Calculated properties

According to DFT-r2SCAN, NaPdZn [No. 123] has a unit cell volume of 1589 Å³ and a number of atoms in the cell of 75. According to DFT (LDA), monoclinic TaNi3 has a unit cell volume of 185.0 Å³, a number of formula units Z of 4 and a volume per atom of 11.56 Å³. At the DFT-r2SCAN level, ZrIrGa5 [No. 123] shows a unit cell volume (Z = 1) of 119.1 Å³ and a volume per atom of 17.01 Å³. According to DFT-HSE06, BiF3 [No. 165] has a unit cell volume of 310.2 Å³ and a number of formula units Z of 6. According to optB86b-vdW, RbKAgAs [P21/m] has a unit cell volume of 245.9 Å³ and a number of atoms in the cell of 8. According to BEEF-vdW, ScPoBr [Pmmn] has a unit cell volume of 207.0 Å³ and a number of formula units Z of 2. According to DFT-PBEsol, Pd2Pt3Ni2 [No. 107] has a unit cell volume of 190.6 Å³ and a number of atoms in the cell of 14. According to DFT-PBEsol, NbCrN [P4/nmm] has a unit cell volume of 65.39 Å³ and a number of atoms in the cell of 6. According to DFT-r2SCAN, ScTiN2 [No. 123] has a unit cell volume of 41.32 Å³ and a number of formula units Z of 1. At the optB86b-vdW level, Ba5Pb2Te4 [No. 166] shows a unit cell volume (hexagonal axes, 33 atoms) of 1363 Å³. According to r2SCAN+rVV10, Ca2IBr3 [P-3m1] has a unit cell volume of 415.2 Å³ and a number of formula units Z of 2. At the DFT-r2SCAN level, Sr2Mg5Ag5 [No. 47] shows a unit cell volume (12 atoms) of 282.0 Å³ and a volume per atom of 23.50 Å³. At the DFT-PBEsol level, HfZrTiGeO8 [I-4] shows a unit cell volume (24 atoms) of 249.9 Å³. At the DFT-r2SCAN level, LaAu3Ga4 [No. 123] shows a unit cell volume of 161.8 Å³ and a number of atoms in the cell of 8. According to DFT-r2SCAN, Ti4Co2In5 [No. 10] has a unit cell volume (Z = 1) of 197.4 Å³. According to HISS, La2Rh4CoBi3 [No. 115] has a unit cell volume of 218.0 Å³, a number of atoms in the cell of 10 and a volume per atom of 21.80 Å³. According to WC, BaScAu2Ga2 [P-3m1] has a unit cell volume of 136.3 Å³, a number of atoms in the cell of 6 and a volume per atom of 22.71 Å³. According to r2SCAN+rVV10, demicheleite-(I) (BiSI) [No. 62] has a unit cell volume (Z = 4) of 370.3 Å³ and a volume per atom of 30.86 Å³. According to PBE+D3(BJ), WZ InP has a unit cell volume of 104.1 Å³ and a number of atoms in the cell of 4. According to DFT-PBEsol, Ni2CuZn [No. 12] has a unit cell volume (Z = 2) of 89.00 Å³. At the DFT-PBEsol level, La2MnSn [R3m] (remark: not the ground state) shows a unit cell volume (hexagonal axes, Z = 3) of 308.3 Å³. According to DFT-HSE06, ZnAl3 [No. 65] has a unit cell volume (Z = 2) of 129.1 Å³. According to r2SCAN+SOC, ZrTaC [No. 11] has a unit cell volume of 91.87 Å³, a number of atoms in the cell of 6 and a volume per atom of 15.31 Å³. According to DFT-r2SCAN, Fe7RhH [No. 119] has a unit cell volume of 199.3 Å³ and a number of atoms in the cell of 18. According to DFT-r2SCAN, Ni2GeTe [No. 160] has a unit cell volume (hexagonal axes, 96 atoms) of 1639 Å³. According to DFT-r2SCAN, CaPtF6 [No. 148] has a unit cell volume (hexagonal axes) of 351.6 Å³ and a number of formula units Z of 3. According to DFT-HSE06, layered perovskite Sr2RuO4 has a unit cell volume of 190.7 Å³, a number of formula units Z of 2 and a volume per atom of 13.62 Å³. At the PET-OMat-S+D3(BJ) (machine-learned potential) level, CdZnO2 [No. 156] shows a unit cell volume of 114.3 Å³, a number of formula units Z of 2 and a volume per atom of 14.28 Å³. According to SevenNet-0 (machine-learned potential), Na4Ta3SbO12 [No. 2] has a unit cell volume of 240.9 Å³ and a number of atoms in the cell of 20. According to DFT-r2SCAN, Cs2MgI2Br2 [No. 139] has a unit cell volume of 611.1 Å³, a number of formula units Z of 2 and a volume per atom of 43.65 Å³. According to r2SCAN+rVV10, Rb2NiBr6 [No. 139] has a unit cell volume of 525.8 Å³, a number of atoms in the cell of 18 and a volume per atom of 29.21 Å³. At the DFT-PBEsol level, YPdAl5 [No. 123] shows a unit cell volume of 125.8 Å³ and a number of formula units Z of 1.